Calculated properties

* monoclinic Mn₂NaS₄ (P2/m): r2SCAN meta-GGA nearest neighbours (Mn–S) 2.34 Å, nearest neighbours (Na–S) 2.87 Å
* tetragonal PdBaTe (I4₁md): r2SCAN and r2SCAN+rVV10 electronic permittivity 10.7, ionic permittivity 5.94, refractive index 3.27, birefringence 0.363, reflectance below the gap 0.283, electronic polarisability 15.9 Å³ per formula unit
* monoclinic MgSiAsP (Cc): GW (G0W0 from r2SCAN) calculated band gap 2.22 eV
* monoclinic SnZnCu₂Te₂Se₂ (C2): HSE06 + SOC undoped conductivity over relaxation time (best conducting, 300 K) 6.8e-05 ×10¹⁸ per Ω m s, undoped conductivity over relaxation time (best conducting, 600 K) 0.028 ×10¹⁸ per Ω m s, undoped conductivity over relaxation time (best conducting, 900 K) 0.28 ×10¹⁸ per Ω m s, undoped conductivity over relaxation time (second, 300 K) 5.9e-05 ×10¹⁸ per Ω m s, undoped conductivity over relaxation time (second, 600 K) 0.025 ×10¹⁸ per Ω m s, undoped conductivity over relaxation time (second, 900 K) 0.26 ×10¹⁸ per Ω m s
* tetragonal AgClF (P4₁): HSE06 hybrid DFT mean altermagnetic splitting in HSE06 0.091 eV
* orthorhombic ScLaTe₃ (Pnma): r2SCAN+rVV10 field gradient Vzz (La) 2.84 ×10²¹ V/m², field gradient's asymmetry (La) 0.89, quadrupole coupling size (La) 14.2 MHz, highest NQR line (La) 2.78 MHz, field gradient Vzz (Sc) -1.29 ×10²¹ V/m², field gradient's asymmetry (Sc) 0.38
* monoclinic GaAg₂S₃ (Cc): r2SCAN meta-GGA vibrational free energy (50 K) 32 meV/atom, vibrational free energy (100 K) 26 meV/atom, vibrational free energy (200 K) 4 meV/atom, vibrational free energy (298 K) -28 meV/atom, vibrational free energy (600 K) -170 meV/atom, vibrational free energy (1000 K) -417 meV/atom
* Y2Zn3In3 (Pmmm): r2SCAN meta-GGA permittivity at 633 nm (ε1) -12, permittivity at 633 nm (ε2) 33